AgGaS2 (space group Cc) by PET-OMAD-S (machine-learned potential) => frequency of the lowest Γ-point optical mode (negative values denote imaginary frequencies) 35.19 cm^-1, orientation-averaged linear thermal expansion coefficient α_L(300 K) 5.298 ppm/K, Grüneisen parameter at room temperature 0.602, C_P(T = 300 K) 91.28 J/(mol K), S_298.15 136.72 J/(mol K); vs experimental value: AgGaS2 (I-42d): heat capacity = 97.6 J/(mol K) (292 K), standard entropy = 145.1 J/(mol K) (298 K, EMF); AgGaS2 (chalcopyrite, I-42d): linear thermal expansion coefficient = 3.33 10⁻⁶/K (301 K, average over axes, X-ray powder diffraction)
Pa2BeB10 (space group Pbam) by DFT (r2SCAN) => convex hull distance ΔE_hull 0.0 meV per atom, E_coh per atom 6.56 eV per atom, N(E_F) 0.47 per eV per atom, unrenormalised electronic heat capacity coefficient 14.6 mJ/(mol K²), mass density 7.88 g/cm^3, ΔE_f with SOC -0.523 eV per atom
HfTiN (space group P2/m) by PBEsol+DMFT => Sommerfeld coefficient 5.805 mJ/(mol K²)
SrPd3P (space group P4/nmm) by DFT (r2SCAN) => convex hull distance ΔE_hull 12 meV per atom, E_coh per atom 4.34 eV per atom, N(E_F) 0.46 per eV per atom, unrenormalised electronic heat capacity coefficient 5.40 mJ/(mol K²), mass density 7.83 g/cm^3
Ca2Rh5B2Sb (space group P4/mbm) by DFT (r2SCAN) => convex hull distance ΔE_hull 35 meV per atom, E_coh per atom 5.29 eV per atom, N(E_F) 0.45 per eV per atom, unrenormalised electronic heat capacity coefficient 10.6 mJ/(mol K²), mass density 8.41 g/cm^3, ΔE_f with SOC -0.652 eV per atom
La2Ir2RhHg (space group C2/m) by PBEsol+DMFT (remark: doubtful: the result may have an error that comes from the set-up or the analysis) => Sommerfeld coefficient 11.580 mJ/(mol K²)
MnNi (space group P-6m2) by PBEsol+DMFT (remark: not the ground state) => Sommerfeld coefficient 20.68 mJ/(mol K²); vs experimental value: MnNi (L1_0, P4/mmm): Sommerfeld coefficient = 0.62 mJ/(mol K²) (low-temperature specific heat)
Ga4NbSe8 (space group C2/m) by PBEsol+DMFT => Sommerfeld coefficient 15.02 mJ/(mol K²)
Ca2Y2Zn3 (space group R-3m) by DFT (r2SCAN) => convex hull distance ΔE_hull 76 meV per atom, E_coh per atom 2.63 eV per atom, N(E_F) 0.46 per eV per atom, unrenormalised electronic heat capacity coefficient 7.56 mJ/(mol K²), mass density 4.12 g/cm^3
Ti5Mn4 (space group P-3m1) by DFT (r2SCAN) => convex hull distance ΔE_hull 10 meV per atom, E_coh per atom 4.14 eV per atom, N(E_F) 0.83 per eV per atom, unrenormalised electronic heat capacity coefficient 17.55 mJ/(mol K²), mass density 5.73 g/cm^3
RuPt2 (space group P-3m1) by PET-OMAD-S (machine-learned potential) => S_298.15 108.03 J/(mol K)
Rb6Ag2O (space group P63mc) by DFT (r2SCAN) => convex hull distance ΔE_hull 80 meV per atom, E_coh per atom 1.74 eV per atom, N(E_F) 0.40 per eV per atom, unrenormalised electronic heat capacity coefficient 8.55 mJ/(mol K²), mass density 3.20 g/cm^3
LaRhPdAu (space group Pmmm) by DFT (r2SCAN) => convex hull distance ΔE_hull 64 meV per atom, E_coh per atom 4.90 eV per atom, N(E_F) 0.35 per eV per atom, unrenormalised electronic heat capacity coefficient 3.32 mJ/(mol K²), mass density 12.02 g/cm^3, ΔE_f with SOC -0.677 eV per atom
Zr6MnSn2 (space group P-62m), at 8 GPa by PBEsol+DMFT => Sommerfeld coefficient 26.649 mJ/(mol K²)
glassy HfO2–Ta2O5 (90.7 mol% HfO2, 9.3 mol% Ta2O5) by r2SCAN+rVV10 (remark: a learned potential made the glass) => S_vib(300 K) 2.44 k_B per atom, zero-point energy per atom 68.5 meV per atom
KAl(CO3)(OH)2 (space group Cmcm) by DFT (r2SCAN) => isochoric heat capacity C_V at T = 50 K 24 J/(mol K), isochoric heat capacity C_V at T = 100 K 58 J/(mol K), isochoric heat capacity C_V at T = 200 K 107 J/(mol K), isochoric heat capacity C_V at T = 298 K 141 J/(mol K), isochoric heat capacity C_V at T = 600 K 194 J/(mol K), isochoric heat capacity C_V at T = 1000 K 219 J/(mol K)
Ba8RhPtAg2 (space group P2/m) by DFT (r2SCAN) => convex hull distance ΔE_hull 29 meV per atom, E_coh per atom 3.09 eV per atom, N(E_F) 0.47 per eV per atom, unrenormalised electronic heat capacity coefficient 13.3 mJ/(mol K²), mass density 4.76 g/cm^3, ΔE_f with SOC -0.314 eV per atom
FePd14Pt (space group Amm2) by DFT (r2SCAN) => convex hull distance ΔE_hull 22 meV per atom, E_coh per atom 4.28 eV per atom, N(E_F) 1.07 per eV per atom, unrenormalised electronic heat capacity coefficient 40.3 mJ/(mol K²), mass density 12.16 g/cm^3, ΔE_f with SOC -0.045 eV per atom
Bi4(P2Se6)3 (space group P-1) by r2SCAN+rVV10, harmonic => phonon ω_max (r2SCAN+vdW) 484 cm^-1, harmonic vibrational entropy at 298 K from r2SCAN 1070 J/(mol K), r2SCAN imaginary soft-mode frequency (most negative value, 0 if none) 0 cm^-1
La4ScMg5 (space group P4/mmm) by DFT (r2SCAN) => convex hull distance ΔE_hull 28 meV per atom, E_coh per atom 2.92 eV per atom, N(E_F) 0.80 per eV per atom, unrenormalised electronic heat capacity coefficient 18.8 mJ/(mol K²), mass density 4.03 g/cm^3
SrPd2Sb (space group Pnma) by DFT (r2SCAN) => convex hull distance ΔE_hull 13 meV per atom, E_coh per atom 3.97 eV per atom, N(E_F) 0.33 per eV per atom, unrenormalised electronic heat capacity coefficient 3.16 mJ/(mol K²), mass density 7.77 g/cm^3, ΔE_f with SOC -0.833 eV per atom
ZrAg4 (space group I4/m) by DFT (r2SCAN) => convex hull distance ΔE_hull 28 meV per atom, E_coh per atom 3.45 eV per atom, N(E_F) 0.37 per eV per atom, unrenormalised electronic heat capacity coefficient 4.40 mJ/(mol K²), mass density 9.67 g/cm^3
Mg2Co2Ga (space group Immm) by DFT (r2SCAN) => convex hull distance ΔE_hull 136 meV per atom, E_coh per atom 3.15 eV per atom, N(E_F) 0.40 per eV per atom, unrenormalised electronic heat capacity coefficient 4.75 mJ/(mol K²), mass density 5.09 g/cm^3
YScGe (space group P-62m) by DFT (r2SCAN) => convex hull distance ΔE_hull 0.0 meV per atom, E_coh per atom 4.86 eV per atom, N(E_F) 0.36 per eV per atom, unrenormalised electronic heat capacity coefficient 2.52 mJ/(mol K²), mass density 4.95 g/cm^3